Simulation summary

tetragonal Mn2Fe5Al in No. 139 was studied in r2SCAN, where its distance to the convex hull equals 59 meV per atom, its cohesive energy per atom equals 4.22 eV/atom, its DOS at EF equals 0.40 per eV per atom, its bare Sommerfeld coefficient equals 7.44 mJ/(mol K²) and its crystal density equals 6.94 g/cm3.

Ba8PtAu3 in C222 was studied in r2SCAN, where its distance to the convex hull equals 0.0 meV per atom, its cohesive energy per atom equals 3.30 eV/atom, its DOS at EF equals 0.73 per eV per atom, its bare Sommerfeld coefficient equals 20.5 mJ/(mol K²), its crystal density equals 5.33 g/cm3 and its ΔHf (incl. SOC) equals -0.595 eV/atom.

monoclinic Mn24Ru5 in No. 5 was studied in r2SCAN, where its distance to the convex hull equals 80 meV per atom, its cohesive energy per atom equals 3.78 eV/atom, its DOS at EF equals 0.57 per eV per atom, its bare Sommerfeld coefficient equals 38.9 mJ/(mol K²) and its crystal density equals 7.63 g/cm3.

Within r2SCAN, rhombohedral Ag5Zn in No. 155 is found to have a distance to the convex hull of 15 meV per atom, a cohesive energy per atom of 2.64 eV/atom, a DOS at EF of 0.27 per eV per atom, a bare Sommerfeld coefficient of 3.78 mJ/(mol K²) and a crystal density of 9.99 g/cm3.

Within r2SCAN, perovskite Ti3AlC is found to have a distance to the convex hull of 0.0 meV per atom, a cohesive energy per atom of 5.72 eV/atom, a DOS at EF of 0.53 per eV per atom, a bare Sommerfeld coefficient of 6.20 mJ/(mol K²) and a crystal density of 4.19 g/cm3.

orthorhombic Mg5Sn3 in No. 65 was studied in r2SCAN, where its distance to the convex hull equals 125 meV per atom, its cohesive energy per atom equals 2.41 eV/atom, its DOS at EF equals 0.31 per eV per atom, its bare Sommerfeld coefficient equals 5.84 mJ/(mol K²), its crystal density equals 4.21 g/cm3 and its ΔHf (incl. SOC) equals -0.120 eV/atom.

Within r2SCAN, tetragonal Ti2CrPtN in No. 123 is found to have a distance to the convex hull of 61 meV per atom, a cohesive energy per atom of 5.78 eV/atom, a DOS at EF of 0.52 per eV per atom, a bare Sommerfeld coefficient of 6.10 mJ/(mol K²), a crystal density of 9.05 g/cm3 and a ΔHf (incl. SOC) of -1.118 eV/atom.

Within r2SCAN, tetragonal Ti3MnFe4 in No. 123 is found to have a distance to the convex hull of 108 meV per atom, a cohesive energy per atom of 4.58 eV/atom, a DOS at EF of 0.62 per eV per atom, a bare Sommerfeld coefficient of 11.76 mJ/(mol K²) and a crystal density of 6.47 g/cm3.

orthorhombic ScAlSi in No. 62 was studied in r2SCAN, where its distance to the convex hull equals 32 meV per atom, its cohesive energy per atom equals 4.68 eV/atom, its DOS at EF equals 0.30 per eV per atom, its bare Sommerfeld coefficient equals 2.13 mJ/(mol K²) and its crystal density equals 3.25 g/cm3.

Within r²SCAN+rVV10, monoclinic HfTaSe4 in No. 12 is found to have a distance to the convex hull of 44 meV per atom, a cohesive energy per atom of 5.50 eV/atom, a DOS at EF of 0.34 per eV per atom, a bare Sommerfeld coefficient of 4.80 mJ/(mol K²), a crystal density of 7.96 g/cm3 and a ΔHf (incl. SOC) of -1.195 eV/atom.

Within r2SCAN, monoclinic Zr3CoIr in No. 12 is found to have a distance to the convex hull of 147 meV per atom, a cohesive energy per atom of 6.22 eV/atom, a DOS at EF of 0.86 per eV per atom, a bare Sommerfeld coefficient of 10.15 mJ/(mol K²), a crystal density of 9.26 g/cm3 and a ΔHf (incl. SOC) of -0.441 eV/atom.

FeSbSe in Pmn21 was studied in r2SCAN, where its distance to the convex hull equals 128 meV per atom, its cohesive energy per atom equals 3.39 eV/atom, its DOS at EF equals 0.05 per eV per atom, its bare Sommerfeld coefficient equals 0.36 mJ/(mol K²), its crystal density equals 7.53 g/cm3 and its ΔHf (incl. SOC) equals -0.144 eV/atom. In the lab, FeSbSe (arsenopyrite type, P21/c) shows a density of 7.65 g/cm³ (298 K, X-ray density).

Within r2SCAN, Ca2Ni3PtSb4 in P-4m2 is found to have a distance to the convex hull of 58 meV per atom, a cohesive energy per atom of 3.99 eV/atom, a DOS at EF of 0.50 per eV per atom, a bare Sommerfeld coefficient of 11.9 mJ/(mol K²), a crystal density of 7.65 g/cm3 and a ΔHf (incl. SOC) of -0.584 eV/atom.

Within r2SCAN, Ni5Rh2Cu in I4/mmm is found to have a distance to the convex hull of 48 meV per atom, a cohesive energy per atom of 4.71 eV/atom, a DOS at EF of 0.84 per eV per atom, a bare Sommerfeld coefficient of 15.84 mJ/(mol K²) and a crystal density of 10.06 g/cm3.

Within r2SCAN, tetragonal YRhInGa4 in No. 123 is found to have a distance to the convex hull of 27 meV per atom, a cohesive energy per atom of 3.93 eV/atom, a DOS at EF of 0.25 per eV per atom, a bare Sommerfeld coefficient of 4.13 mJ/(mol K²) and a crystal density of 7.36 g/cm3.

Within r2SCAN, tetragonal Rh2AgGa2 in No. 127 is found to have a distance to the convex hull of 96 meV per atom, a cohesive energy per atom of 4.37 eV/atom, a DOS at EF of 0.35 per eV per atom, a bare Sommerfeld coefficient of 4.05 mJ/(mol K²) and a crystal density of 10.19 g/cm3.